DFT results

compound, space group, functional, remark, result
CaLaAuCu, P3m1, DFT (LDA), -, unit-cell volume 99.69 Å³; number of formula units Z 1
SiPS, Cmm2, r2SCAN+rVV10, -, unit-cell volume (Z = 4) 258.8 Å³
C2H3CuN4S, P21/c, r2SCAN+rVV10, -, unit-cell volume (Z = 4) 451.0 Å³
VMo3Ru4, P-6m2, DFT (r2SCAN), -, unit-cell volume (Z = 1) 114.9 Å³
GaAl4InP3Sb3, Pm, TM, doubtful: the cell isn't fully relaxed, unit-cell volume 299.5 Å³; number of atoms in the cell 12
NdSBr, P4/nmm, SevenNet-0 (machine-learned potential), -, unit-cell volume (Z = 2) 149.8 Å³
ScGaInAlO6, Cm, DFT-PBE, -, unit-cell volume (Z = 2) 246.4 Å³
MgHg2SeTe2, Immm, SevenNet-0 (machine-learned potential), -, unit-cell volume 326.1 Å³; number of formula units Z 2
Zr2Co2In, P4/mbm, DFT (r2SCAN), -, unit-cell volume 174.3 Å³; number of formula units Z 2
KSrCu2P2, P-3m1, DFT (r2SCAN), -, unit-cell volume 130.1 Å³; number of formula units Z 1; volume per atom 21.68 Å³
CsInCl2, C2/c, DFT-PBEsol, -, unit-cell volume (16 atoms) 569.1 Å³
Al2SnTe, I-42d, DFT (r2SCAN), -, unit-cell volume (Z = 4) 485.5 Å³
chalcopyrite LiInS2, I-42d, DFT (r2SCAN), -, unit-cell volume 364.4 Å³; number of atoms in the cell 16; volume per atom 22.77 Å³
BaSnO3, R-3c, MACE-MPA-0+D3(BJ) (machine-learned potential), -, unit-cell volume (hexagonal axes) 431.1 Å³; number of atoms in the cell 30; volume per atom 14.37 Å³
Y2ScSiC, Cmcm, DFT (r2SCAN), -, unit-cell volume 410.8 Å³; number of atoms in the cell 20; volume per atom 20.54 Å³
FeNi5Al, P4/mmm, DFT-PBEsol, not the ground state, unit-cell volume 82.07 Å³; number of formula units Z 1